GGA-PBE gives HfMo₅CN₅ (P3m1, #156) a unit-cell volume (12 atoms) of 125.4 Å³.

r²SCAN+D4 predicts that r-BN has a volume of the unit cell (hexagonal axes, 6 atoms) of 53.40 Å³ and a volume per atom of 8.900 Å³.

r²SCAN predicts that CeNiPd₆ (Fm-3m, #225) has a volume of the conventional unit cell (Z = 4) of 504.0 Å³.

r²SCAN predicts that Nb₃W₃AlSn (R3, #146) has a unit cell volume (hexagonal axes, Z = 3) of 406.8 Å³ and a volume per atom of 16.95 Å³.

r²SCAN gives Pt4Ge3 (I-43d) a volume of the conventional unit cell of 509.0 Å³ and a number of formula units Z of 4.

r²SCAN predicts that ThB₆ (Pm-3m, #221) has a unit cell volume of 69.37 Å³ and a number of atoms in the cell of 7.

PET-MAD-S 1.6 (machine-learned potential) gives GeSi5N8 (Pm) a cell volume V of 149.7 Å³ and a number of atoms in the cell of 14.

MS-B86bl predicts that Mg₂Pt₉Au (P4/mmm, #123) has a unit-cell volume (Z = 1) of 181.0 Å³.

PET-MAD-S 1.6 (machine-learned potential) gives Ti5Mg3 (Cmmm) a unit cell volume (16 atoms) of 296.6 Å³.

r²SCAN+U+rVV10 predicts that MoF4 (Fmmm) has a unit cell volume of 250.6 Å³, a number of formula units Z of 4 and a volume per atom of 12.53 Å³.

EAM (force field) predicts that TiAg₂Al (P4mm, #99) has a conventional cell volume (4 atoms) of 69.22 Å³ and a volume per atom of 17.30 Å³.

GGA-PBEsol gives ZnCd₂Se₃ (Cc, #9) a unit cell volume (24 atoms) of 624.8 Å³ and a volume per atom of 26.03 Å³.

LDA gives SrAgSn (P-6m2, #187) a unit cell volume of 76.45 Å³ and a number of atoms in the cell of 3.

HSE gives γ-Ge3N4 (Fd-3m) a volume of the conventional unit cell (Z = 8) of 549.5 Å³.

r²SCAN+U predicts that RbVBr₃ (P6₃/mmc, #194) has a volume of the unit cell of 308.6 Å³, a number of formula units Z of 2 and a volume per atom of 30.86 Å³.

SevenNet-l3i5 (machine-learned potential) predicts that Ba₂CuTe₃ (P-6, #174) has a conventional cell volume (6 atoms) of 289.7 Å³.

B3LYP gives BaInO₆I (P312, #149) a cell volume V of 149.6 Å³ and a number of formula units Z of 1.

r²SCAN+rVV10 predicts that K4TeI2 (P4122) has a unit-cell volume of 1517 Å³ and a number of atoms in the cell of 28.

r²SCAN gives InGa₃N₂As₂ (P-4m2, #115) a unit-cell volume (8 atoms) of 139.4 Å³ and a volume per atom of 17.42 Å³.

PET-OMat-S (machine-learned potential) gives TaV₃N₃ (C2/m, #12) a volume of the unit cell (Z = 2) of 143.3 Å³.

rVV10 gives SnZnO₂ (P4mm, #99) a volume of the conventional unit cell (Z = 1) of 69.41 Å³.

PET-OMAD-S (machine-learned potential) gives Si₃P₄ (P6₃/m, #176) a volume of the conventional unit cell of 296.7 Å³ and a number of formula units Z of 2.

r²SCAN+D3(BJ) predicts that AsGaO₂S (P4mm, #99) has a cell volume (5 atoms) of 70.33 Å³.

HSE predicts that AgNbMoAl (P4mm, #99) has a volume of the conventional unit cell (4 atoms) of 67.61 Å³.